Simulation summary

Crystal  Symmetry  Functional  Mass per unit volume [g/cm^3]  E_compound − E_competing phases [meV per atom]  Cohesive energy [eV atom⁻¹]
RbCuO2  Cmcm  r2SCAN  3.87  -80  3.72